[r²SCAN+rVV10 with HSE06 band edges] NaBr (100)/Na3AgO2 (110) junction: valence offset (film less substrate) = -2.80 eV, conduction offset (film less substrate) = 0.240 eV
[r²SCAN+rVV10 with HSE06 band edges] Fe2O3 (0001)/rhombohedral Ga2O3 (0001) junction: valence offset (film less substrate) = 0.837 eV, conduction offset (film less substrate) = -0.354 eV
[r²SCAN+rVV10 with HSE06 band edges] Si (100)/SiO2 (101) [P4_32_12] junction: valence offset (film less substrate) = 4.43 eV, conduction offset (film less substrate) = -2.05 eV; vs measured: the interface of Si with SiO2 (amorphous): valence band offset 4.7 eV (in size, film, (100) face, conventional thermal oxide on Si(100)); the interface of SiO2 with Si: conduction band offset 3.15 eV (SiO2's edge is the higher, approximate, intrinsic barrier height)
[r²SCAN+rVV10 with dielectric-dependent hybrid r²SCAN band edges] InAs (110)/cubic CdS (110) junction: valence offset (film less substrate) = 1.65 eV
[r²SCAN+rVV10 with HSE06 band edges] Pnnm RuP2(010) on P63mc GaN(11-20): valence offset (film less substrate) = 0.87 eV, conduction offset (film less substrate) = -1.28 eV
[r²SCAN+rVV10 with HSE06 band edges] Li3As (0001)/GaP (110) junction: valence offset (film less substrate) = 0.549 eV, conduction offset (film less substrate) = -0.582 eV
[r²SCAN+rVV10 with HSE06 band edges] Nb2O5 (100)/SrCO3 (100) junction: valence offset (film less substrate) = -0.494 eV, conduction offset (film less substrate) = -2.79 eV
[r²SCAN+rVV10 with HSE06 band edges] NiF2 (110)/cubic ZnS (110) junction: valence offset (film less substrate) = -2.32 eV, conduction offset (film less substrate) = 0.27 eV
[r²SCAN+rVV10 with HSE06 band edges] YScO3 (110)/hexagonal MoS2 (0001) junction: valence offset (film less substrate) = -0.59 eV, conduction offset (film less substrate) = 4.26 eV
[r²SCAN+rVV10 with HSE06 band edges] F-43m AlAs(110) on I-42d ZnCN2(110): valence offset (film less substrate) = 1.80 eV, conduction offset (film less substrate) = -1.14 eV
[r²SCAN+rVV10 with HSE06 band edges] Ba2PCl (10-14)/BaAgSb (10-10) junction: valence offset (film less substrate) = -1.19 eV, conduction offset (film less substrate) = 0.266 eV
[r²SCAN+rVV10 with HSE06 band edges] BaSrTi2O6 (110) [perovskite (100)]/AlGaAs2 (001) [zincblende (100)] junction: valence offset (film less substrate) = -2.46 eV, conduction offset (film less substrate) = -0.91 eV
[r²SCAN+rVV10 with HSE06 band edges] PbI2 (0001)/rhombohedral MoS2 (0001) junction: valence offset (film less substrate) = -0.833 eV, conduction offset (film less substrate) = -0.0454 eV
[r²SCAN+rVV10 with HSE06 band edges] P63/mmc WSe2(0001) on R-3m Sr3V2O8(0001): valence offset (film less substrate) = 0.805 eV, conduction offset (film less substrate) = -3.01 eV
[r²SCAN+rVV10 with HSE06 band edges] ThOSe (001)/BaSnO3 (100) junction, fit 3: valence offset (film less substrate) = 1.73 eV, conduction offset (film less substrate) = 0.453 eV
[r²SCAN+rVV10 with dielectric-dependent hybrid r²SCAN band edges] InGaP2 (100) [zincblende (110)]/CdSiAs2 (110) junction (remark: not checked against measurements): valence offset (film less substrate) = -0.20 eV, conduction offset (film less substrate) = 0.15 eV
[r²SCAN+rVV10 with HSE06 band edges] AlGaAs2 (100) [zincblende (110)]/tetragonal BaTiO3 (110) junction: valence offset (film less substrate) = 3.27 eV, conduction offset (film less substrate) = 1.74 eV
[r²SCAN+rVV10 with HSE06 band edges] BaTe (100)/Y2Ti2O7 (100) junction: valence offset (film less substrate) = 2.65 eV, conduction offset (film less substrate) = 0.193 eV
[HSE06 hybrid DFT] CdSiAs2 (101)/ZnSnP2 (101) junction, fit 2 (remark: not checked against measurements): valence offset (film less substrate) = 0.18 eV, conduction offset (film less substrate) = -0.07 eV
[r²SCAN+rVV10 with HSE06 band edges] CuCl (110)/CoF2 (100) junction: valence offset (film less substrate) = 1.95 eV, conduction offset (film less substrate) = -0.66 eV
[r²SCAN+rVV10 with HSE06 band edges] CaF2 (110)/GdScO3 (100) junction (remark: 4f levels left out): valence offset (film less substrate) = -3.24 eV, conduction offset (film less substrate) = -0.0285 eV
[r²SCAN+rVV10 with HSE06 band edges] CsN3 (100)/CaSb2O6 (10-11) junction: valence offset (film less substrate) = 1.41 eV, conduction offset (film less substrate) = 2.01 eV
[r²SCAN+rVV10] AlInP2 (100) [zincblende (110)]/Si (110) junction, fit 3 (remark: not checked against measurements): valence offset (film less substrate) = -0.53 eV, conduction offset (film less substrate) = 0.53 eV
[r²SCAN+rVV10 with HSE06 band edges] P63mc PbI2(0001) [4H polytype] on R-3m RbDyO2(10-14), fit 2 (remark: 4f levels left out): valence offset (film less substrate) = -1.36 eV, conduction offset (film less substrate) = -4.20 eV